Simulation summary

cubic IrKCl6 [F-43m, No. 216] by r2SCAN+rVV10 -> K/G 3.07, longitudinal sound velocity 2.68 km/s, transverse sound velocity 1.28 km/s, average acoustic velocity 1.44 km/s, Debye characteristic temperature 143 K, lower limit of lattice thermal conductivity 0.32 W/(m·K)
Rb2NaIrCl6 [P-3m1] by r2SCAN+rVV10 -> K/G 1.98, longitudinal sound velocity 2.48 km/s, transverse sound velocity 1.36 km/s, average acoustic velocity 1.52 km/s, Debye characteristic temperature 151 K, lower limit of lattice thermal conductivity 0.32 W/(m·K)
CrRh2Cu [P4/mmm] by r2SCAN meta-GGA (remark: metallic, and in good metals electrons carry most of the heat) -> K/G 2.27, longitudinal sound velocity 5.61 km/s, transverse sound velocity 2.95 km/s, average acoustic velocity 3.30 km/s, Debye characteristic temperature 417 K, lower limit of lattice thermal conductivity 1.2 W/(m·K)
orthorhombic Ga5Rh6Y [Cmmm, No. 65] by r2SCAN meta-GGA (remark: metallic, and in good metals electrons carry most of the heat) -> K/G 3.47, longitudinal sound velocity 5.03 km/s, transverse sound velocity 2.30 km/s, average acoustic velocity 2.59 km/s, Debye characteristic temperature 316 K, lower limit of lattice thermal conductivity 0.90 W/(m·K)
orthorhombic In5Ag4Ba2 [Fmmm, No. 69] by r2SCAN meta-GGA (remark: metallic, and in good metals electrons carry most of the heat) -> K/G 2.38, longitudinal sound velocity 3.25 km/s, transverse sound velocity 1.69 km/s, average acoustic velocity 1.89 km/s, Debye characteristic temperature 188 K, lower limit of lattice thermal conductivity 0.41 W/(m·K)
orthorhombic Ba5B3O9Cl [C2221, No. 20] by r2SCAN meta-GGA -> K/G 2.85, longitudinal sound velocity 4.54 km/s, transverse sound velocity 2.22 km/s, average acoustic velocity 2.49 km/s, Debye characteristic temperature 287 K, lower limit of lattice thermal conductivity 0.75 W/(m·K)
orthorhombic PtY4S2 [Cmcm, No. 63] by r2SCAN meta-GGA (remark: metallic, and in good metals electrons carry most of the heat) -> K/G 1.85, longitudinal sound velocity 4.81 km/s, transverse sound velocity 2.70 km/s, average acoustic velocity 3.00 km/s, Debye characteristic temperature 311 K, lower limit of lattice thermal conductivity 0.69 W/(m·K)
monoclinic Zn2Co3Ge [C2/m, No. 12] by r2SCAN meta-GGA (remark: metallic, and in good metals electrons carry most of the heat) -> K/G 1.78, longitudinal sound velocity 5.47 km/s, transverse sound velocity 3.10 km/s, average acoustic velocity 3.45 km/s, Debye characteristic temperature 453 K, lower limit of lattice thermal conductivity 1.3 W/(m·K)